Computed values

crystal & space group & theory & result \\
\hline
ZrO2 & P42/nmc & r2SCAN & unit cell volume 67.80 Å³; number of formula units Z 2; volume per atom 11.30 Å³ \\
wurtzite-derived Zn2SbN3 & - & PET-OMAD-S (machine-learned potential) & unit cell volume (Z = 4) 308.9 Å³ \\
FeLi2F6 & P42/mnm, No. 136 & r²SCAN+U & volume of the unit cell 187.9 Å³; number of formula units Z 2 \\
K9NTe3 & Pm-3m, No. 221 & PBE0-1/3 & volume of the conventional unit cell 478.9 Å³; number of formula units Z 1; volume per atom 36.84 Å³ \\
MnLi2F5 & C2/c, No. 15 & PBE & volume of the conventional unit cell 357.1 Å³; number of formula units Z 4; volume per atom 11.16 Å³ \\
Au2Ta & Immm, No. 71 & HSE06 & volume of the unit cell 102.5 Å³; number of formula units Z 2; volume per atom 17.09 Å³ \\
Ir2Zr2Ca & I4/mmm, No. 139 & PET-OMAD-S (machine-learned potential) & volume of the conventional unit cell (10 atoms) 218.8 Å³ \\
Zn7CuY2 & P-4m2, No. 115 & r2SCAN & unit cell volume 174.4 Å³; number of atoms in the cell 10 \\
ScSbS3 & P21/m, No. 11 & r²SCAN+rVV10 & conventional cell volume (Z = 2) 232.5 Å³; volume per atom 23.25 Å³ \\
Mg3Ag4Sn & P4/mmm & r2SCAN & cell volume (8 atoms) 148.6 Å³ \\
Hf2NbMo3 & R-3m & PBEsol & cell volume V (hexagonal axes) 322.9 Å³; number of atoms in the cell 18; volume per atom 17.94 Å³ \\
In6Mg2SrBa & C222, No. 21 & BLYP & unit cell volume 634.8 Å³; number of formula units Z 2 \\